Calculated properties

With DFT-HSE06, we obtain for Hf2Ge (I4/mcm) (+1% uniaxial strain along [110]) (remark: without LO-TO splitting) a top zone-centre optical mode of 251 1/cm.